Within r2SCAN, tetragonal Am2BaO5Zn (I4/mcm) is found to have an EFG V_zz (Ba) of -5.05 ×10²¹ V/m², a Ba quadrupolar asymmetry parameter η_Q of 0.74, a Ba quadrupolar coupling magnitude of 28.8 MHz, a highest NQR transition frequency for Ba of 15.7 MHz, an EFG V_zz (Zn) of -5.69 ×10²¹ V/m² and a Zn quadrupolar asymmetry parameter η_Q of 0.28.

Within r2SCAN, TaFe9Al2 (P4/mmm) is found to have an electronic density of states at the Fermi level N(E_F) of 0.38 per eV per atom.

Within r2SCAN, trigonal AsBaO6Rh (P312) is found to have a magnetic moment of 0.00 μB per atom.

Y4C2TeS (P-6m2) was studied in r2SCAN, where its shear modulus equals 66.2 GPa, its Young's modulus E equals 163 GPa, its Poisson's ratio equals 0.23, its ρ equals 5.39 g cm⁻³, its bulk modulus B equals 99.8 GPa and its universal anisotropy equals 0.02.

hexagonal C2Mo4SiZn (P-6m2) was studied in PET-MAD-S 1.6 (machine-learned potential), where its arithmetic mean of the Voigt and Reuss shear moduli equals 84.98 GPa, its E_VRH equals 221.2 GPa, its C11 equals 282.3 GPa, its C12 equals 117.9 GPa, its C13 equals 157.8 GPa and its C33 equals 239.9 GPa.

trigonal F2NiS4W2 (P-3m1) was studied in r2SCAN, where its ρ equals 6.52 g cm⁻³, its formation energy with respect to competing phases equals 40 meV/atom and its crystal binding energy relative to isolated atoms equals 5.11 eV per atom.

Within r2SCAN, SrCa2Cu2 (P4/mbm) is found to have an enthalpy of formation of 0.00 eV per atom.

Within r2SCAN, Ta3Co5B2 (P4/mbm) is found to have a percentage lattice strain Δa/a at 1% volume dilatation of 0.35 and a relative change in cell parameter c (%) for a relative volume change of 1% of 0.30.

Within r2SCAN with HSE06 band edges, a LaPt2/InGaAs2(001) stack (remark: this method failed its lab check) is found to have an electron injection barrier of -0.34 eV and a hole injection barrier of 0.86 eV.

Within r2SCAN, monoclinic Ge4Ir3Pt (Pm) is found to have an intensity reflection coefficient at 450 nm of 47 %, an intensity reflection coefficient at 550 nm of 46 %, an intensity reflection coefficient at 633 nm of 47 % and an intensity reflection coefficient at 650 nm of 47 %.

Nb7Ni6 (R-3m) was studied in r2SCAN, where its average on-site force constant of Nb equals 162 N/m and its average on-site force constant of Ni equals 151 N/m.

Within r2SCAN, tetragonal Ga2NiPt4Sc (P4/mmm) is found to have a shear modulus of 62.5 GPa, a Young's modulus E of 170 GPa, a Poisson's ratio of 0.36, a ρ of 14.5 g cm⁻³, a bulk modulus B of 197 GPa and a universal anisotropy of 0.49.

Within SOGGA, trigonal Cr3N6NbTi2 (P3m1) is found to have a density of electronic states g(E) within roughly 0.4 eV on either side of the Fermi level of 0.518 states/eV per atom, a spin polarisation in the vicinity of the Fermi level of 26.95 % and a largest local spin magnetic moment μ_spin of 2.479 μ_B.

cubic MgO6Ra2Te (Fm-3m) was studied in r2SCAN, where its energy above the convex hull equals 0.0 meV/atom, its crystal binding energy relative to isolated atoms equals 4.81 eV per atom, its ρ equals 8.20 g cm⁻³ and its formation energy E_f calculated with spin–orbit coupling (SOC) equals -2.401 eV per atom.

cubic Au2Bi (Fd-3m) was studied in r2SCAN+SOC (remark: The undoped crystal's own electrons and holes change the coefficient by 10 μV/K or more up to 10²¹ per cm³ at 300 K, up to 10²¹ at 600 K and up to 10²¹ at 900 K, and the second set's often at heavier doping and lower temperature too. Those values, of which some even have their sign reversed, hang on the overlap, and on giving electrons and holes the same relaxation time. r2SCAN can close a real gap), where its relaxation-time-normalized electrical conductivity of the undoped crystal at 300 K equals 330 ×10¹⁸ per Ω m s, its relaxation-time-normalized electrical conductivity of the undoped crystal at 600 K equals 330 ×10¹⁸ per Ω m s and its relaxation-time-normalized electrical conductivity of the undoped crystal at 900 K equals 340 ×10¹⁸ per Ω m s.

Within r2SCAN, the (310) surface of Ta2MoO6 (C2/m) (ending in O over O, TaO and Mo) is found to have an outward displacement of the outermost O atoms relative to the slab centre of -0.02 angstrom.